First-principles data

Au5Sb4 (I4/m) by r2SCAN+rVV10 -> CIELAB lightness 87, CIELAB a* (+ red, − green) 0.00, b* 4, CIE 1976 a,b chroma 4
La₅PtAu₂ (#55) by r2SCAN -> CIELAB lightness 84, CIELAB a* (+ red, − green) -2, b* 9, CIE 1976 a,b chroma 9
MgCo4Al8 (I4/mmm) by r2SCAN -> CIELAB lightness 72, CIELAB a* (+ red, − green) 6, b* -3, CIE 1976 a,b chroma 7
La₂Pt₄Ge₃Si (#115) by r2SCAN -> CIELAB lightness 72, CIELAB a* (+ red, − green) 7, b* 3, CIE 1976 a,b chroma 7
TaNbCo (#69) by r2SCAN -> CIELAB lightness 81, CIELAB a* (+ red, − green) 1, b* 2, CIE 1976 a,b chroma 2
Sc₄GePSe₂ (#10) by r2SCAN -> CIELAB lightness 68, CIELAB a* (+ red, − green) 2, b* 5, CIE 1976 a,b chroma 5
NbPdB (Cmcm) by r2SCAN -> CIELAB lightness 80, CIELAB a* (+ red, − green) -1, b* 3, CIE 1976 a,b chroma 3
Zr₃Ir₂Zn₃ (#189) by r2SCAN -> CIELAB lightness 78, CIELAB a* (+ red, − green) 2, b* -2, CIE 1976 a,b chroma 3